Computed values

compound, space group, functional, unscreened Drude plasma energy [eV], lowest unscreened intraband plasma energy over electric-field directions [eV], energy of the lowest-lying plasmon [eV], localised surface plasmon Q factor (−ε_1/ε_2) for 633 nm light, fraction of incident sunlight absorbed by an opaque specimen [%], VLT (10 nm film) [%]
Ca-Ti-Pd compound CaTiPd₆, #123, r2SCAN, 3.64, 3.56, 9.06, 0.27, 42, 19
lanthanum rhodium platinum germanide (La₂Rh₃PtGe₄), #115, r2SCAN, 3.82, 1.87, 15.08, 0.18, 43, 37